DFT results

Calculations on La$_{2}$Ag$_{3}$AuAl$_{4}$ [#115] with DFT-r2SCAN (remark: metallic, and in good metals electrons carry most of the heat) yield a bulk over shear modulus of 2.40, a longitudinal sound speed of 4.36 km/s, a transverse sound speed of 2.25 km/s, a mean sound speed of 2.52 km/s, a Debye temperature of 271 K and a minimum lattice thermal conductivity of 0.64 W/(m K).